{"compound": "NdMnGe", "space_group": "P4/nmm, no. 129", "method": "r²SCAN", "unit cell volume [Å³]": 130.0, "number of atoms in the cell": 6}
{"compound": "BaEu4La", "space_group": "P4/mmm, no. 123", "method": "SevenNet-l3i5 (machine-learned potential)", "unit cell volume (Z = 1) [Å³]": 271.5}
{"compound": "Al4AsSb3", "space_group": "Pmm2, no. 25", "method": "GGA-PBEsol", "unit cell volume [Å³]": 219.7, "number of formula units Z": 1}
{"compound": "Sc2AgS", "space_group": "Cmcm, no. 63", "method": "r²SCAN", "unit cell volume [Å³]": 309.1, "number of atoms in the cell": 16, "volume per atom [Å³]": 19.32}